crystal, space group, method, result
AlBPSb, P3m1, r2SCAN meta-GGA, volume of the unit cell 78.11 Å³; number of atoms in the cell 4
delta-TaN, Fm-3m, r2SCAN meta-GGA, volume of the unit cell 84.98 Å³; number of formula units Z 4
TlNi4O8, I4/m, r2SCAN meta-GGA, volume of the unit cell 259.7 Å³; number of atoms in the cell 26
ScNb4Fe5, P4/mmm, GGA-PBEsol, volume of the unit cell 139.6 Å³; number of atoms in the cell 10; volume per atom 13.96 Å³
W2SSe3, C2/m, PET-OMat-S+D3(BJ) (machine-learned potential), volume of the unit cell 465.3 Å³; number of formula units Z 4
Ga2AlAs3, I-4m2, GFN1-xTB (tight binding), volume of the unit cell 278.6 Å³; number of formula units Z 2
NiCl, Fm-3m, r2SCAN meta-GGA, volume of the unit cell (Z = 4) 121.2 Å³
Ho2CN2O2, P-3m1, SevenNet-l3i5 (machine-learned potential), volume of the unit cell (7 atoms) 97.72 Å³
In8Te3Se3S2, Pm, r2SCAN+D3(BJ), volume of the unit cell 498.5 Å³; number of formula units Z 1; volume per atom 31.16 Å³
CuSe2Cl, P21/c, PET-OMat-S+D3(BJ) (machine-learned potential), volume of the unit cell (Z = 4) 362.0 Å³
Pb(NO3)F, Imm2, r2SCAN meta-GGA, volume of the unit cell 193.6 Å³; number of atoms in the cell 12
fluorite-type CoSi2, Fm-3m, DFT-LDA, volume of the unit cell (Z = 4) 147.7 Å³; volume per atom 12.31 Å³
K2TaNbO6, Fm-3m, MACE-MPA-0 (machine-learned potential), volume of the unit cell 528.8 Å³; number of formula units Z 4
AlMoN2, P63/mmc, PET-OMat-S (machine-learned potential), volume of the unit cell 75.72 Å³; number of atoms in the cell 8
ceria (CeO2), Fm-3m, DFT-LDA, volume of the unit cell 154.5 Å³; number of atoms in the cell 12
In4CN2O, I-42m, r2SCAN+D4, volume of the unit cell 254.1 Å³; number of atoms in the cell 16